According to HSE06, ScAlN2 (space group No. 115) has a calculated bandgap energy of 3.4 eV.